First-principles data

glassy AsTeSe (atomic ratio As:Te:Se = 5:25:70) by r2SCAN+rVV10 (remark: a learned potential made the glass) -> static dielectric constant κ 16.7
FrCuCmS3 in Cmcm, No. 63 by r2SCAN+rVV10 -> calculated VBM-to-CBM gap of the insulating spin channel 2.61 eV
Ca3Ir2Ge4 in C2/m, No. 12 by r2SCAN -> a-axis lattice constant 11.02 Å, b-axis lattice constant 4.312 Å, cell length c 8.192 Å, mass per unit volume 7.103 g/cm3, mean nearest-neighbour distance 2.647 Å, angle β between the conventional lattice vectors a and c 107.2 deg
Pd4Cu7Au in P-3m1 by r2SCAN -> interband contribution to ε2 at 3 eV 9.2, interband contribution to ε2 at 5 eV 5.5
Sc3RhCu in Cmcm, No. 63 by r2SCAN -> EFG tensor eigenvalue Vzz for Rh 1.19 ×10²¹ V/m², rhodium electric field gradient (EFG) asymmetry parameter 0.11, EFG tensor eigenvalue Vzz for Cu 0.19 ×10²¹ V/m², copper electric field gradient (EFG) asymmetry parameter 0.36, magnitude of the Cu quadrupole coupling constant 0.988 MHz, highest-frequency Cu NQR line 0.505 MHz
Mg6SnSiNF in F-43m, No. 216 by vdW-DF3-opt1 -> volume per atom 16.4 Å³/atom
Sc3RuIr2 in P-3m1, No. 164 by r2SCAN -> volume per atom 16.4 Å³/atom
Ca5V3O12 in Pnma, No. 62 by r2SCAN+U -> average Bader charge of Ca 1.63 e, average Bader charge of V 2.18 e, average Bader charge of O -1.22 e
NiCo3O8 in Cmc2_1, No. 36 by r2SCAN+U shifted to the HSE06 gap -> calculated excess of the optical onset over the energy gap 0.15 eV, photon energy at which the direct absorption coefficient reaches 10 μm⁻¹ 2.20 eV, α_dir(589 nm) 4.1 per μm, theoretical maximum power conversion efficiency of a 0.5 μm thick solar cell from direct absorption 20.6 %
HgSbI in C2/m, No. 12 by r2SCAN+rVV10 -> average Bader volume of Hg 28.3 Å3, average Bader volume of Sb 35.0 Å3, average Bader volume of I 42.3 Å3
K3BI6 in C2/m by r2SCAN -> mass per unit volume 3.15 g/cm3, cohesion energy 2.66 eV atom⁻¹
ordered Mg0.5Cd0.5Te0.25Se0.75 in C2, No. 5, antisite tellurium on the selenium sublattice (Te_Se), direct coordinates 0.25 0.24 0.26, Wyckoff symbol 4c by r2SCAN+rVV10 with HSE06 band edges -> charge-state transition level (1+/0) referenced to the VBM 0.11 eV, charge-state transition level (1+/0) under the CBM 2.27 eV